First-principles data

At the DFT (LDA) level, C18H19F2FeN6O3S2 (No. 9) (remark: another spin order may be lower) shows a magnetic moment per formula unit of 5.00 μB.
At the DFT (r2SCAN) level, HfPd2Zn3 (P4mm) shows a magnetic moment of 0.47 μB per formula unit.